DFT (r2SCAN) predicts that a (001) slab of Ba₂Ag₂NiO₂Se₂ (I4/mmm) (terminated by a half-occupied layer of Ag, with Se beneath) has an isotropic surface stress f (tensile positive) of 0.0 N/m.
DFT (r2SCAN) gives SrCa2Ga (Pnma) an orbital-resolved DOS at E_F for Sr 4d (eV⁻¹ per Sr atom) of 0.50, an orbital-resolved DOS at E_F for Ca 3d (eV⁻¹ per Ca atom) of 0.33, an orbital-resolved DOS at E_F for Ga 4s (eV⁻¹ per Ga atom) of 0.015 and an orbital-resolved DOS at E_F for Ga 4p (eV⁻¹ per Ga atom) of 0.44.
r²SCAN+rVV10 predicts that Pr3AlN (Pm-3m) has an unscreened free-carrier plasma energy ħω_p of 3.28 eV, an energy of the lowest plasmon mode of 11.72 eV, an interband absorption edge of 0.60 eV, a percentage of solar radiation absorbed by an opaque slab of 49 %, a T_vis of a 10 nm film of 19 % and an avg. Im ε_inter for λ from 800 to 2500 nm of 13.
DFT (r2SCAN) gives Rb₂Pt₃S₄ (Fmmm) an electron effective mass m* of 0.84 m₀.
r²SCAN+rVV10 with HSE06 band edges predicts that S_Bi in La₄Bi₂S₉ (Pnma) (multiplicity 4, Wyckoff letter c, fractional position 0.06, 0.25, 0.57) has a ZPL position for electron capture by a center of charge +1 of 0.89 eV and a classical barrier for nonradiative electron capture in the +1 charge state of 0.00 eV.
r²SCAN+rVV10 gives KRhP (P4/nmm) a K 3p orbital occupancy per atom of 6.0, a DOS-weighted average of E − E_F over occupied K 3p states of -15.53 eV, a Rh 4d orbital occupancy per atom of 8.3, a DOS-weighted average of E − E_F over occupied Rh 4d states of -3.99 eV, a P 3p orbital occupancy per atom of 3.7 and a DOS-weighted average of E − E_F over occupied P 3p states of -4.49 eV.
hybrid DFT (HSE06) predicts that RbCe₂Br₆ (C2/c) has a computed smallest direct gap of 0.95 eV.
r²SCAN+U predicts that Ba₂CuSn₂F₁₄ (C2/c) has a Sn 5p orbital occupancy per atom of 0.7, a DOS-weighted average of E − E_VBM over occupied Sn 5p states of -4.05 eV, a F 2p orbital occupancy per atom of 5.7 and a DOS-weighted average of E − E_VBM over occupied F 2p states of -2.45 eV.
DFT (r2SCAN) predicts that MgBeO2 (I-42d) has a ρ_calc of 3.00 g/cm³ and a crystal binding energy relative to isolated atoms of 5.62 eV/atom.
DFT (r2SCAN) predicts that a (001) slab of CuPdF₄ (P2₁/c) has a surface formation energy of 0.1 J m-2.
r²SCAN+rVV10 gives RhBi₃ (Im-3) an optical reflectivity R at 450 nm of 61 %, an optical reflectivity R at 550 nm of 60 %, an optical reflectivity R at 633 nm of 63 % and an optical reflectivity R at 650 nm of 63 %.
r²SCAN+rVV10 predicts that 4H-stannic sulfide (T/K = 600) has an a-axis phonon thermal conductivity κ_ph of 7.4 W/m·K, a b-direction phonon thermal conductivity k_ph of 7.4 W/m·K and a phonon thermal conductivity parallel to c of 0.95 W/m·K.
r²SCAN+rVV10 predicts that PmPdSb (F-43m) (remark: 4f levels left out) has a hull distance of 0.0 meV atom⁻¹, a ρ_calc of 8.41 g/cm³ and a formation energy with SOC of -1.233 eV/atom.
r²SCAN+U gives a (100) slab of nickel orthotitanate (Ni₂TiO₄) (Fd-3m) a surface IP of 6.9 eV.
r²SCAN with hybrid band edges predicts that amorphous P0.7Y0.3O2.2 on GaN (remark: a learned potential made the glass) has a hole injection barrier of 2.083 eV.
r²SCAN with HSE06 band edges gives Hᵢ in K₂(OH)Br (P2₁/m) (growth conditions most conducive to defect formation) a defect formation enthalpy with the Fermi energy at midgap of 0.81 eV.